When ScRhPdZn (space group F-43m, No. 216) is calculated with r²SCAN, the E_above_hull is 7 meV per atom, the cohesive energy (E_coh) is 4.59 eV atom⁻¹, the DOS at EF is 0.45 per eV per atom, the γ_band is 4.20 mJ/(mol K²) and the ρ is 8.76 g/cm³.